{"formula": "KYTe2", "sg": "R3m, No. 160", "xc": "DFT (r2SCAN)", "unit cell volume (hexagonal axes, Z = 3) [Å³]": 432.8, "volume per atom [Å³]": 36.06}
{"formula": "CsNO2", "sg": "P3121, No. 152", "xc": "DFT (r2SCAN)", "unit cell volume (12 atoms) [Å³]": 239.8}
{"formula": "Zr2CuAu3", "sg": "P4mm, No. 99", "xc": "DFT-PBEsol", "cell volume V [Å³]": 105.1, "number of formula units Z": 1}
{"formula": "Zr4RhCu", "sg": "Cmmm, No. 65", "xc": "DFT (r2SCAN)", "cell volume [Å³]": 231.5, "number of formula units Z": 2, "volume per atom [Å³]": 19.29}
{"formula": "Au5InSb2", "sg": "P21/m, No. 11", "xc": "DFT (r2SCAN)", "unit cell volume (16 atoms) [Å³]": 354.2}
{"formula": "MgCd4SeTe4", "sg": "R3m, No. 160", "xc": "r2SCAN50", "cell volume V (hexagonal axes) [Å³]": 985.0, "number of atoms in the cell": 30, "volume per atom [Å³]": 32.83}
{"formula": "Ti2GeN", "sg": "P63/mmc", "xc": "DFT-PBEsol", "volume of the conventional unit cell (8 atoms) [Å³]": 99.84}
{"formula": "ScHfTaO6", "sg": "P-31c", "xc": "TPSS", "volume of the unit cell [Å³]": 220.3, "number of atoms in the cell": 18}
{"formula": "Y2Pd2In", "sg": "P4/mbm", "xc": "DFT-PBEsol", "unit cell volume [Å³]": 213.1, "number of formula units Z": 2}
{"formula": "MnFePtPd", "sg": "Imm2, No. 44", "xc": "MACE-MPA-0 (machine-learned potential)", "conventional cell volume (8 atoms) [Å³]": 115.7}
{"formula": "1T-MoS2", "sg": "P-3m1", "xc": "rev-vdW-DF2", "unit-cell volume (3 atoms) [Å³]": 52.59}
{"formula": "V3Al", "sg": "P4/mmm", "xc": "DFT (r2SCAN)", "unit cell volume [Å³]": 54.65, "number of atoms in the cell": 4}
{"formula": "ZnSiO3", "sg": "R-3, No. 148", "xc": "DFT (r2SCAN)", "cell volume V (hexagonal axes) [Å³]": 1394, "number of formula units Z": 18}
{"formula": "InB3P4", "sg": "P-43m, No. 215", "xc": "revTPSS", "cell volume V [Å³]": 118.3, "number of atoms in the cell": 8, "volume per atom [Å³]": 14.79}
{"formula": "Ru2TiSb", "sg": "I4/mmm", "xc": "r2SCAN+rVV10", "volume of the conventional unit cell (Z = 2) [Å³]": 122.6}
{"formula": "Hf5CN4", "sg": "C2/m", "xc": "PET-MAD-S 1.6 (machine-learned potential)", "conventional cell volume [Å³]": 236.5, "number of formula units Z": 2}
{"formula": "Ni2In-type MnPtGa", "xc": "DFT-PBEsol", "unit cell volume [Å³]": 85.26, "number of atoms in the cell": 6}
{"formula": "YNiRhGe2", "sg": "I-4m2", "xc": "DFT (r2SCAN)", "conventional cell volume (Z = 2) [Å³]": 167.5, "volume per atom [Å³]": 16.75}
{"formula": "NaH2PO4", "sg": "Cc, No. 9", "xc": "r2SCAN+rVV10", "unit-cell volume (Z = 4) [Å³]": 308.2}
{"formula": "LiCdFeF6", "sg": "P-31c, No. 163", "xc": "hybrid DFT (HSE06)", "conventional cell volume [Å³]": 220.9, "number of atoms in the cell": 18}
{"formula": "Cs2AgNiF6", "sg": "Cmcm, No. 63", "xc": "r2SCAN+U", "unit cell volume (Z = 4) [Å³]": 651.6}
{"formula": "Pb4B5P5O24", "sg": "R3, No. 146", "xc": "DFT (r2SCAN)", "volume of the unit cell (hexagonal axes, 114 atoms) [Å³]": 1396, "volume per atom [Å³]": 12.25}
{"formula": "half-Heusler ZrCoBi", "xc": "hybrid DFT (HSE06)", "unit cell volume (Z = 4) [Å³]": 231.9}
{"formula": "FrLuO2", "sg": "P63/mmc, No. 194", "xc": "r2SCAN+D3(BJ)", "conventional cell volume (Z = 2) [Å³]": 146.0}